First-principles data

Formula & Symmetry & System & Theory & Remark & Result \\
\hline
Sr2PdSb2 & No. 12 & - & r²SCAN+rVV10 & - & shear modulus μ 24.7 GPa; E 63.5 GPa; Poisson's ratio 0.28; ρ_calc 5.96 g/cm³; bulk modulus −V(∂P/∂V) 46.4 GPa; universal anisotropy 0.60 \\
SbRh3 & No. 221 & (001) in-plane biaxial strain of +2.4% & LDA & - & lowest Γ-point phonon frequency excluding acoustic modes (imaginary reported as negative) 103.3 1/cm \\
Au4PbP10 & No. 160 & - & r2SCAN & - & minimum P–P interatomic distance 2.19 Å; closest Au–P contact distance 2.37 Å; closest Pb–P contact distance 2.92 Å \\
antifluorite lithia & - & holes & HSE06 + spin-orbit coupling & - & Seebeck coefficient S at T = 900 K and doping concentration 1e+18 cm⁻³ 871 μV K⁻¹; Seebeck coefficient S at T = 900 K and doping concentration 1e+19 cm⁻³ 673 μV K⁻¹; Seebeck coefficient S at T = 900 K and doping concentration 1e+20 cm⁻³ 475 μV K⁻¹; Seebeck coefficient S at T = 900 K and doping concentration 1e+21 cm⁻³ 280 μV K⁻¹ \\
KMnBr3 & Pnma & - & r²SCAN+U+rVV10 & - & average Bader volume of K 21.0 Å^3; average Bader volume of Mn 12.4 Å^3; average Bader volume of Br 35.6 Å^3 \\
HfWO5 & Pnma & - & r²SCAN+rVV10 & - & calculated bandgap energy 2.85 eV \\
Rb2LiYCl6 & No. 14 & - & r²SCAN+rVV10 & - & E_above_hull 0.0 meV per atom; cohesive energy Ec 4.04 eV per atom; ρ_calc 2.96 g/cm³ \\
interface between Y3Hf and a-ZrO2 & - & - & r²SCAN with HSE06 band edges & a learned potential made the glass; doubtful & p-type SBH 4.33 eV \\